DFT results

When monoclinic Nd2CoPtO6 (space group P21/c) is calculated with r2SCAN+U (remark: 4f levels left out), the calculated smallest direct gap is 2.32 eV and the calculated band gap including spin-orbit coupling is 2.22 eV.

When magnesite (magnesium carbonate) (space group R-3c) is calculated with HSE06 hybrid DFT, the calculated smallest direct gap is 7.69 eV.

We ran HSE06 hybrid DFT on trigonal Fr3Y(AsO4)2 (space group P-3m1) and found that its calculated smallest direct gap is 5.70 eV, its calculated band gap including spin-orbit coupling is 5.53 eV and its calculated smallest direct gap including spin–orbit coupling (SOC) is 5.67 eV.

We ran HSE06 hybrid DFT on Ca2CoZrO6 (space group P21/c) and found that its calculated smallest direct gap is 2.75 eV.